First-principles data

At the r2SCAN level, BaPd4F12 (Im-3m, #229) shows an absorption of a small sphere in water (400 to 700 nm) of 46 μm²/μm³ and an absorption of a small sphere in water (700 to 1350 nm) of 19 μm²/μm³. According to r2SCAN, cesium closo-dodecaborate (Cs2B12H12) (Fm-3, #202) (temperature: 300 K) has an isochoric heat capacity of 1.16 MJ/(m³ K). At the r2SCAN+rVV10 level, a film of Bi2Se3(0001) on Ge(111) shows a shortest distance across of 2.54 Å. At the r2SCAN level, Ag2Zn2F7 (Fd-3m, #227) shows a log moment slope with log volume of 0.06 and a hydrostatic bulk modulus of 101 GPa. At the r2SCAN level, Ti8MnB18 (R-3m, #166) shows a volume of 8.5 Å³/atom. According to HSE06, a (1 1 0)-oriented surface of YPdNiIn (F-43m, #216) (9.3 Å thick layer) has a work function of 3.32 eV. At the r2SCAN+rVV10 level, CsCdAuS2 (Cmme, #67) shows an electrons per atom (filled shells, Cs 5p) of 6.0, a band centre from the valence band top (filled shells, Cs 5p) of -8.27 eV, an electrons per atom (filled shells, Cd 4d) of 10, a band centre from the valence band top (filled shells, Cd 4d) of -7.99 eV, an electrons per atom (filled shells, Au 5d) of 9.6 and a band centre from the valence band top (filled shells, Au 5d) of -3.05 eV. According to r2SCAN+rVV10, AlIrBr6 (C2, #5) (temperature: 600 K) has a lattice thermal conductivity within one 100 nm grain (a) of 2.3 W/(m K), a lattice thermal conductivity within one 100 nm grain (b) of 2.2 W/(m K) and a lattice thermal conductivity within one 100 nm grain (c) of 0.57 W/(m K).